First-principles data

| Formula | Space group | Functional | Result |
|---|---|---|---|
| Ni2ZrSn | Fm-3m | OFR2 | volume of the conventional unit cell 244.0 Å³; number of atoms in the cell 16; volume per atom 15.25 Å³ |
| Na2Ca3Sb4 | #4 | r2SCAN+rVV10 | unit-cell volume (18 atoms) 521.8 Å³ |
| MoMnIrGe | #216 | DFT-r2SCAN | cell volume V 224.8 Å³; number of formula units Z 4; volume per atom 14.05 Å³ |
| Cr2SeTe | #187 | DFT-PBE | unit cell volume 85.40 Å³; number of formula units Z 1; volume per atom 21.35 Å³ |
| MgHgPb2As4 | #5 | DFT-r2SCAN | unit cell volume 474.7 Å³; number of formula units Z 2 |
| LiCuIBr | #156 | PBE+U+SOC | unit cell volume (4 atoms) 111.2 Å³ |
| NiGaSn | #216 | DFT-r2SCAN | unit cell volume (12 atoms) 206.4 Å³; volume per atom 17.20 Å³ |
| Ti3Rh2In3 | #189 | DFT-r2SCAN | unit cell volume 140.8 Å³; number of atoms in the cell 8; volume per atom 17.60 Å³ |
| CuAg4Sn | #12 | DFT-PBEsol | unit-cell volume (Z = 2) 201.7 Å³; volume per atom 16.80 Å³ |
| Sm2Ru15Co2 | R-3m | DFT-PBE | unit cell volume (hexagonal axes, Z = 3) 894.9 Å³ |
| Tm3InN | Pm-3m | DFT-r2SCAN | conventional cell volume 103.8 Å³; number of atoms in the cell 5 |
| KCo2ScSe4 | #164 | r2SCAN+rVV10 | conventional cell volume 187.8 Å³; number of atoms in the cell 8 |
| hafnium diselenide | #12 | optB88-vdW | unit-cell volume 309.3 Å³; number of atoms in the cell 12; volume per atom 25.77 Å³ |
| SrNb2Cu2 | #139 | vdW-DF3-opt2 | cell volume V (10 atoms) 195.9 Å³ |
| AlTaO4 | F-43m | MACE-MPA-0+D3(BJ) (machine-learned potential) | volume of the unit cell 575.2 Å³; number of atoms in the cell 24 |
| La3HgO | #221 | DFT-r2SCAN | volume of the conventional unit cell 128.7 Å³; number of atoms in the cell 5 |
| antimony telluroiodide | #186 | r2SCAN+rVV10 | unit cell volume (6 atoms) 218.5 Å³; volume per atom 36.42 Å³ |
| yttrium niobate | #115 | DFT-PBEsol | volume of the conventional unit cell (Z = 1) 67.57 Å³ |
| Ta2Nb2WC5 | #166 | DFT-PBE | unit cell volume (hexagonal axes, 30 atoms) 331.7 Å³ |
| Be5Zn | #191 | DFT-PBE | unit cell volume (6 atoms) 56.24 Å³ |
| Y4MgZn | #123 | DFT-r2SCAN | cell volume V (6 atoms) 168.5 Å³ |
| Zn8InGa15O32 | #166 | r2SCANh | cell volume (hexagonal axes) 1740 Å³; number of formula units Z 3 |
| MoMn | Cmmm | DFT (LDA) | unit cell volume 51.25 Å³; number of atoms in the cell 4 |
| Tm3S4 | #139 | r2SCAN+rVV10 | volume of the conventional unit cell 308.7 Å³; number of formula units Z 2 |